DFT results

## beta-zinc oxalate, nitrogen incorporated on the oxygen sublattice (N_O), 4e (0.2, 0.2, 0.82)
r²SCAN with HSE06 band edges results
remark: further charges may be stable
unpaired electrons (charge 0): 1
unpaired electrons (charge -1): 0.00

## strontium zinc tungstate (Sr2ZnWO6) [P21/c, #14], hydrogen at an interstitial site (H_i)
r²SCAN with HSE06 band edges results
remark: The perfect crystal gains by a distortion that a defect or a carrier set off in another calculation, so it is probably unstable at 0 K, and these numbers are for the undistorted form
unpaired electrons (charge +1): 0.00
unpaired electrons (charge 0): 1
unpaired electrons (charge -1): 0.00

## lutetium oxide (Lu2O3) [Ia-3, #206], oxygen vacancy (V_O)
r²SCAN with HSE06 band edges results
unpaired electrons (charge +2): 0.00
unpaired electrons (charge +1): 1
unpaired electrons (charge 0): 0.00
unpaired electrons (charge -1): 1

## Sr2Sc2(B2O5)(BO3)2 [P-1], interstitial O
r²SCAN with HSE06 band edges results
remark: further charges may be stable
unpaired electrons (charge 0): 0.00
unpaired electrons (charge -1): 1
unpaired electrons (charge -2): 0.00

## BiIn2GaS6 [P21/m], Sn on Bi's site
r²SCAN+rVV10 with HSE06 band edges results
unpaired electrons (charge +1): 0.00
unpaired electrons (charge 0): 1
unpaired electrons (charge -1): 0.00

## calcium selenogallate (CaGa2Se4) [Fddd, #70], magnesium incorporated on the gallium sublattice (Mg_Ga), site multiplicity 32, Wyckoff letter h, frac. coords 0.08 0.3 0.25
r²SCAN with HSE06 band edges results
remark: further charges may be stable
unpaired electrons (charge 0): 1
unpaired electrons (charge -1): 0.00

## kesterite AgCuZnSnSe4, zinc vacancy (V_Zn)
r²SCAN+rVV10 with HSE06 band edges results
remark: further charges may be stable
unpaired electrons (charge -1): 1
unpaired electrons (charge -2): 0.00

## ZnAlON [Pmc21, #26], aluminum vacancy (V_Al)
r²SCAN with HSE06 band edges results
remark: further charges may be stable
unpaired electrons (charge +3): 0.00
unpaired electrons (charge -1): 2
unpaired electrons (charge -2): 1
unpaired electrons (charge -3): 0.00

## BaBi2B4O10 [P21/c, #14], nitrogen incorporated on the oxygen sublattice (N_O), 4e (0.13, 0.66, 0.4)
r²SCAN with HSE06 band edges results
remark: further charges may be stable
unpaired electrons (charge 0): 1
unpaired electrons (charge -1): 0.00

## HgIn4P4S [R3m, #160], nickel incorporated on the indium sublattice (Ni_In), site 3a: 0 0 0.4
r²SCAN+rVV10 with HSE06 band edges results
unpaired electrons (charge +1): 2
unpaired electrons (charge -1): 2

## orthorhombic silicon diselenide, nitrogen incorporated on the selenium sublattice (N_Se)
r²SCAN+rVV10 with HSE06 band edges results
remark: further charges may be stable
unpaired electrons (charge 0): 1
unpaired electrons (charge -1): 0.00

## GaSe [C2/m], N on Se's site, site 4i at 0.34 0 0.32
r²SCAN+rVV10 with HSE06 band edges results
unpaired electrons (charge 0): 1
unpaired electrons (charge -1): 0.00

## Mg2Ge3O8 [C2/m, #12], aluminum incorporated on the germanium sublattice (Al_Ge), site 2a: 0 0 0
r²SCAN with HSE06 band edges results
remark: further charges may be stable
unpaired electrons (charge 0): 1
unpaired electrons (charge -1): 0.00

## 2H-silver cobalt oxide [P63/mmc, #194], carbon incorporated on the oxygen sublattice (C_O)
r²SCAN with HSE06 band edges results
unpaired electrons (charge 0): 2
unpaired electrons (charge -1): 1
unpaired electrons (charge -2): 0.00

## Hf3SnO8 [P2, #3], aluminum incorporated on the tin sublattice (Al_Sn)
r²SCAN with HSE06 band edges results
unpaired electrons (charge +2): 1
unpaired electrons (charge +1): 0.00
unpaired electrons (charge 0): 1
unpaired electrons (charge -1): 0.00

## Y3ONS2 [C2/m, #12], sulfur vacancy (V_S), Wyckoff position 4i (0.22, 0, 0.15)
r²SCAN with HSE06 band edges results
remark: further charges may be stable
unpaired electrons (charge +2): 0.00
unpaired electrons (charge +1): 1
unpaired electrons (charge 0): 0.00

## ilmenite-type zinc metatitanate [R-3, #148], iron incorporated on the zinc sublattice (Fe_Zn)
r²SCAN with HSE06 band edges results
remark: further charges may be stable
unpaired electrons (charge +3): 3
unpaired electrons (charge +1): 5
unpaired electrons (charge 0): 4
unpaired electrons (charge -1): 3

## ordered SrSe0.25S0.75 [C2/m, #12], fluorine incorporated on the sulfur sublattice (F_S), Wyckoff position 4i (0.25, 0, 0.75)
r²SCAN+rVV10 with HSE06 band edges results
unpaired electrons (charge +1): 0.00
unpaired electrons (charge 0): 1

## anti-CdCl2-type Cs2O [R-3m], Cs vacancy
r²SCAN+rVV10 with HSE06 band edges results
unpaired electrons (charge +1): 0.00
unpaired electrons (charge 0): 1
unpaired electrons (charge -1): 0.00

## CrVO4-type indium phosphate [Cmcm, #63], carbon incorporated on the oxygen sublattice (C_O), 8f lattice site located at 0, 0.25, 0.06
r²SCAN with HSE06 band edges results
unpaired electrons (charge +2): 0.00
unpaired electrons (charge +1): 1
unpaired electrons (charge 0): 0.00
unpaired electrons (charge -1): 1
unpaired electrons (charge -2): 0.00

## MgCdO2 [R-3m], O vacancy
r²SCAN with HSE06 band edges results
remark: further charges may be stable
unpaired electrons (charge +2): 0.00
unpaired electrons (charge +1): 1
unpaired electrons (charge 0): 0.00

## wurtzite CdTe [P63mc], Cd vacancy
r²SCAN+rVV10 with HSE06 band edges results
remark: further charges may be stable
unpaired electrons (charge +2): 0.00
unpaired electrons (charge 0): 0.00
unpaired electrons (charge -1): 1
unpaired electrons (charge -2): 0.00

## SrZr(PO4)2 [P-1, #2], oxygen self-interstitial (O_i)
r²SCAN with HSE06 band edges results
unpaired electrons (charge +2): 0.00
unpaired electrons (charge +1): 1
unpaired electrons (charge 0): 0.00
unpaired electrons (charge -2): 0.00

## Ca4MgSi2N6 [Fddd, #70], lanthanum incorporated on the calcium sublattice (La_Ca), 16g site at (0.12, 0.12, 0.47)
r²SCAN with HSE06 band edges results
remark: further charges may be stable
unpaired electrons (charge +1): 0.00
unpaired electrons (charge 0): 1

## rock-salt SrTe [Fm-3m], La on Sr's site
r²SCAN+rVV10 with HSE06 band edges results
remark: further charges may be stable
unpaired electrons (charge +1): 0.00
unpaired electrons (charge 0): 1

## La2ZnPdO6 [P21/c, #14], aluminum incorporated on the zinc sublattice (Al_Zn)
r²SCAN with HSE06 band edges results
remark: further charges may be stable
unpaired electrons (charge +1): 0.00
unpaired electrons (charge 0): 1

## BaNiO2 [Cmcm], Ni vacancy
r²SCAN with HSE06 band edges results
remark: further charges may be stable
unpaired electrons (charge -1): 1
unpaired electrons (charge -2): 0.00

## Ga2TeS2 [I41md, #109], sulfur-on-tellurium antisite defect (S_Te)
r²SCAN+rVV10 with HSE06 band edges results
remark: further charges may be stable
unpaired electrons (charge +1): 1
unpaired electrons (charge 0): 0.00

## wollastonite (CaSiO3) [P-1], P on Si's site, site 2i at 0.23 0.11 0.31
r²SCAN with HSE06 band edges results
unpaired electrons (charge +1): 0.00
unpaired electrons (charge 0): 1
unpaired electrons (charge -1): 0.00

## strontium indium sulfide (SrIn2S4) [Fddd, #70], indium-on-sulfur antisite defect (In_S), site multiplicity 32, Wyckoff letter h, frac. coords 0.02 -0.0 0.66
r²SCAN+rVV10 with HSE06 band edges results
remark: further charges may be stable
unpaired electrons (charge +3): 0.00
unpaired electrons (charge +2): 1
unpaired electrons (charge +1): 0.00
unpaired electrons (charge 0): 1
unpaired electrons (charge -1): 0.00

## ordered Ga0.5Al0.5N [I-42d, #122], magnesium incorporated on the aluminum sublattice (Mg_Al)
r²SCAN with HSE06 band edges results
remark: further charges may be stable
unpaired electrons (charge 0): 1
unpaired electrons (charge -1): 0.00

## Ti(SeO3)2 [P21/c, #14], hydrogen at an interstitial site (H_i)
r²SCAN with HSE06 band edges results
unpaired electrons (charge +1): 0.00
unpaired electrons (charge 0): 1
unpaired electrons (charge -1): 0.00